Calculated properties

Within r2SCAN+D3(BJ)-ATM, cubic MoAl (space group Fd-3m) is found to have a cell volume of 236.2 Å³ and a number of formula units Z of 8.